Calculated properties

Al3Os2 [#139] by DFT (PBEsol) -> unit-cell volume (Z = 2) 136.2 Å³
Al6LaPd4 [#187] by r2SCAN meta-GGA -> cell volume (Z = 1) 187.9 Å³
NbRbSe2 [#194] by HSE06 hybrid DFT -> unit-cell volume 189.6 Å³, number of formula units Z 2, volume per atom 23.70 Å³
h-NSc by DFT-LDA -> cell volume 51.50 Å³, number of atoms in the cell 4
Cu3Ti2 [#139] by r2SCAN meta-GGA -> unit cell volume (Z = 2) 136.4 Å³
Ni [#139] by MACE-MPA-0 (machine-learned potential) -> cell volume V 21.89 Å³, number of atoms in the cell 2
SbSn3 [#122] by SevenNet-0 (machine-learned potential) -> cell volume V 464.7 Å³, number of formula units Z 4
MgMnS2 [#60] by r2SCAN meta-GGA -> cell volume (16 atoms) 280.2 Å³, volume per atom 17.51 Å³
Fe4Te5Tl [#25] by r2SCAN meta-GGA -> cell volume V (Z = 1) 256.4 Å³
Sc3Sb2S [P-3m1] by r2SCAN meta-GGA -> unit cell volume (Z = 1) 136.1 Å³
C12H12I2N2Zn [#15] by r2SCAN+rVV10 -> unit-cell volume 1398 Å³, number of formula units Z 4, volume per atom 12.05 Å³
In2Ti5W3 [#47] by r2SCAN meta-GGA -> conventional cell volume (20 atoms) 342.0 Å³
Rh3W [#194] by AM05 -> conventional cell volume 110.3 Å³, number of atoms in the cell 8
Bi2SnTe4 [#166] by rev-vdW-DF2 -> cell volume (hexagonal axes, 21 atoms) 716.0 Å³
CdGeIn2N4 [#82] by r2SCAN+rVV10 -> cell volume 227.2 Å³, number of formula units Z 2
Al5CuRu4 [#83] by r2SCAN meta-GGA -> volume of the conventional unit cell 132.3 Å³, number of formula units Z 1
LiMnO8P2 [#2] by r2SCAN+U -> volume of the conventional unit cell 124.7 Å³, number of atoms in the cell 12
AlCuGa14O24 [#1] by r2SCAN meta-GGA -> unit cell volume (40 atoms) 416.0 Å³
Ta2Mo2CN [P-3m1] by WC -> conventional cell volume 77.57 Å³, number of atoms in the cell 6
AgAl3Pd [#156] by HSE06 hybrid DFT -> unit cell volume (5 atoms) 83.84 Å³
STi [#187] by r2SCAN-L -> cell volume V (2 atoms) 29.78 Å³
PbBr2 [Cmce] by rev-vdW-DF2 -> cell volume V (12 atoms) 434.2 Å³
Br6CuInRb2 [#148] by r2SCAN+rVV10 -> cell volume (hexagonal axes, Z = 3) 891.6 Å³
Mg2O4Si [#70] by MACE-MPA-0+D3(BJ) (machine-learned potential) -> unit cell volume (56 atoms) 588.1 Å³